First-principles data

| Compound | Space group | System | Method | Remark | Result |
|---|---|---|---|---|---|
| rhombohedral perovskite Br₃CsGe | - | in the unit cell of CsGeCl₃ | hybrid DFT (HSE06) | doubtful: the cell's symmetry or starting geometry may have kept it from a lower structure | calculated minimum direct band gap 0.992 eV |
| Ca9Te2SeC9 | P-62m | - | SCAN+rVV10 | - | calculated minimum direct band gap 1.567 eV |
| Cd₂CuGaSe₄ | #121 | in the unit cell of CuHg₂GaSe₄ | MVS | - | calculated minimum direct band gap 1.197 eV |
| PS₃Tl | #71 | - | hybrid DFT (HSE06) | - | calculated minimum direct band gap 2.892 eV; median photon energy of the optical transitions 6.893 eV |